Formula & Space group & Functional & Remark & Net magnetic moment [μB/formula unit] \\
\hline
GdO2 & C2/m & MVS & other calculations of this phase find no net moment & 7.00 \\
Zr2SeBr5 & Amm2 & rev-vdW-DF2 & - & 0.00 \\
BaCuCrS3 & P21/m & PBE0 & other calculations of this phase find no net moment & 3.0 \\
Mn2SeTe & P3m1, no. 156 & LDA & not the ground state & 9.82 \\
CoCeC & P2_1/c, no. 14 & r²SCAN & - & 1.00 \\
HgMgSe2 & I-42d, no. 122 & r2SCAN+rVV10 & - & 0.00 \\
CoFe2Ni & P-6m2, no. 187 & PBEsol & another spin order may be lower & 7.10 \\
RbTlRhF6 & P312 & r²SCAN & - & 0.00 \\
Bi2La2Ca3SrO12 & P1, no. 1 & r2SCANh & - & 0.00 \\
HoTe3 & Cmcm, no. 63 & r2SCAN+D4 & 4f moments left out & 0.00 \\
Ru2Mo & C2/m, no. 12 & r²SCAN & - & 0.00 \\
Sn2Cr5S6 & P-3m1, no. 164 & r²SCAN & - & 2.58 \\